{"compound": "VRuIr2O8", "space_group": "Immm", "method": "PBEsol", "remark": "doubtful", "cell volume (24 atoms) [Å³]": 246.3}
{"compound": "Sn4Ge3Si3", "space_group": "R3m, #160", "method": "SevenNet-0 (machine-learned potential)", "cell volume (hexagonal axes) [Å³]": 817.2, "number of formula units Z": 3}
{"compound": "ZnCdAsCl", "space_group": "P3m1, #156", "method": "PBE+D3(BJ)", "cell volume [Å³]": 108.3, "number of formula units Z": 1}
{"compound": "wurtzite gallium nitride", "space_group": "P63mc, #186", "method": "LDA", "cell volume [Å³]": 44.36, "number of formula units Z": 2}
{"compound": "PbPdO4", "space_group": "P2/m", "method": "r2SCAN", "cell volume [Å³]": 73.14, "number of formula units Z": 1}
{"compound": "Sc2GeBr2", "space_group": "C2/m, #12", "method": "rev-vdW-DF2", "cell volume (Z = 2) [Å³]": 244.5, "volume per atom [Å³]": 24.45}
{"compound": "AgCuTeO", "space_group": "P4/nmm", "method": "PBEsol", "cell volume [Å³]": 147.7, "number of atoms in the cell": 8}
{"compound": "Cd2Rb2TeO6", "space_group": "C2/m, #12", "method": "r2SCAN", "cell volume [Å³]": 367.8, "number of atoms in the cell": 22, "volume per atom [Å³]": 16.72}